| crystal | space group | case | method | remark | result |
|---|---|---|---|---|---|
| Ag2Se3Si | P2_1/c, #14 | Al substituting for Si, in the growth regime where the defect forms most readily | r2SCAN with HSE06 band edges | - | defect formation energy with EF halfway between the VBM and CBM 0.13 eV |
| F9HgK3Ni2 | P-3m1, #164 | - | HSE06 hybrid DFT | - | maximum magnitude of the atomic-sphere moment μ(Ni) 1.74 μ_B |
| F6Fr2GaRb | Fm-3m, #225 | - | r2SCAN meta-GGA | - | volume per atom 19.7 Å3/atom |
| HfPtS8V2 | C2/m, #12 | with the lattice vectors of HfSn2PtS8 | r2SCAN meta-GGA | - | lowest zone-center optical phonon frequency (negative if imaginary) -240.5 cm-1 |
| aluminate sodalite Al6Cd4O12Te (310) surface | - | - | r2SCAN meta-GGA | perhaps lowered by a distortion | surface energy γ 1.41 J/m^2 |
| AgCu3S2 | Ibam, #72 | - | r2SCAN meta-GGA | - | effective hole mass parallel to a 0.72 mₑ; effective hole mass along the crystallographic c axis 1.4 mₑ; effective hole mass parallel to b 2.0 mₑ |
| CoMo5Rh6 | Immm, #71 | - | r2SCAN+SOC | - | orbital magnetic moment of cobalt with spins along the a axis 0.081 μ_B |
| Ru2GaAl | P4/mmm | - | SG4 | - | lowest zone-center optical phonon frequency (negative if imaginary) 149.3 cm-1 |